Calculated properties

## CaLaAuCu (F-43m), Y substituting for Ca, 1 in 8
PBEsol results
density of states within about 0.4 eV of the Fermi level: 0.676 states/eV per atom

## LaSe$_5$ (Cmcm, no. 63)
r2SCAN+D3(BJ) results
density of states within about 0.4 eV of the Fermi level: 0.421 states/eV per atom

## TaZr$_2$TiSe$_8$ (C2/m, no. 12), Se-site Br (Br$_\text{Se}$) (site 1 of 4), 1 in 16
MS1 results
density of states within about 0.4 eV of the Fermi level: 0.289 states/eV per atom

## CdSb$_2$ (P$\bar{3}$m1, no. 164)
r2SCAN+rVV10 results
density of states within about 0.4 eV of the Fermi level: 0.426 states/eV per atom

## La2AuZnSiGe (P-6m2), 1 + 1 superlattice
PBEsol results
density of states within about 0.4 eV of the Fermi level: 0.672 states/eV per atom

## AuZr$_3$C (Cmcm, no. 63)
PBEsol results
density of states within about 0.4 eV of the Fermi level: 0.668 states/eV per atom

## Pa$_3$P$_4$ (I$\bar{4}$3d, no. 220), P-site Se (Se$_\text{P}$), 1 in 16
HSE12s results
density of states within about 0.4 eV of the Fermi level: 0.747 states/eV per atom

## BiSn$_2$Ga$_2$ (I4/mmm, no. 139), neutral missing Ga atom (V$_\text{Ga}$), 25-atom cell
mBEEF results
remark: doubtful: the cells may differ in a second way, such as a distortion that only some of them made, so their differences needn't come from the stated change
density of states within about 0.4 eV of the Fermi level: 0.453 states/eV per atom

## Ni$_2$MoSi$_2$ (P4/mbm, no. 127)
OFR2 results
density of states within about 0.4 eV of the Fermi level: 0.245 states/eV per atom

## AlCu$_2$Sc$_3$ (P4/mmm, no. 123)
HSE06 results
density of states within about 0.4 eV of the Fermi level: 0.478 states/eV per atom

## Rh$_3$MgB (Pm$\bar{3}$m, no. 221)
PBEsol results
density of states within about 0.4 eV of the Fermi level: 0.807 states/eV per atom
shear modulus (Hill average): 108.3 GPa
Young's modulus (Hill average): 274.8 GPa
elastic constant C11: 421.7 GPa
elastic constant C12: 86.75 GPa
elastic constant C44: 80.27 GPa

## CuAu-type IrNb, Nb-site Al (Al$_\text{Nb}$), 6.25% Al
LDA results
density of states within about 0.4 eV of the Fermi level: 0.806 states/eV per atom

## Sn$_2$Sc$_6$O (P$\bar{3}$m1, no. 164)
r2SCAN-L results
density of states within about 0.4 eV of the Fermi level: 1.093 states/eV per atom

## Fe3CoP4 (Pm), Ni substituting for Co, 1 in 4
PBEsol results
density of states within about 0.4 eV of the Fermi level: 0.528 states/eV per atom
net spin moment of the cell: 1.146 μB
largest spin moment on one atom: 0.380 μB

## VNbB$_4$ (Pmmm, no. 47), 1 + 1 superlattice
mBEEF results
density of states within about 0.4 eV of the Fermi level: 0.388 states/eV per atom

## NbW3Mo2C3 (P3m1)
HSE06 results
density of states within about 0.4 eV of the Fermi level: 0.348 states/eV per atom

## Pd$_2$ZrGe$_3$ (I4/mmm, no. 139)
r2SCAN results
density of states within about 0.4 eV of the Fermi level: 0.345 states/eV per atom

## A15 SnMo$_3$, Sn-site Cd (Cd$_\text{Sn}$), 1 in 8
HSE06 results
density of states within about 0.4 eV of the Fermi level: 0.461 states/eV per atom

## 4Hb-TaS$_2$, +1.5% biaxial strain in the (0001) plane, other dimensions held
rev-vdW-DF2 results
density of states within about 0.4 eV of the Fermi level: 0.546 states/eV per atom
energy relative to the unstrained cell: 6.215 meV/atom
mean in-plane stress, positive in tension: 3.473 GPa

## TiVGe (I4/mmm)
r2SCAN results
density of states within about 0.4 eV of the Fermi level: 0.594 states/eV per atom

## OsBa$_3$Sb$_2$O$_6$ (P$\bar{3}$m1, no. 164)
WC results
density of states within about 0.4 eV of the Fermi level: 0.392 states/eV per atom

## HfZr2NbZn8 (Cm)
vdW-DF3-opt2 results
density of states within about 0.4 eV of the Fermi level: 0.907 states/eV per atom

## Fe$_2$RuSr$_3$O$_9$ (P$\bar{3}$m1, no. 164)
GAM results
density of states within about 0.4 eV of the Fermi level: 0.293 states/eV per atom
spin polarisation near the Fermi level: 27.00 %
largest spin moment on one atom: 3.470 μB

## Cu$_3$RhMg$_4$ (P4/mmm, no. 123), neutral Mg on the Cu site (Mg$_\text{Cu}$) (site 1 of 3), 32-atom cell
vdW-DF2 results
density of states within about 0.4 eV of the Fermi level: 0.384 states/eV per atom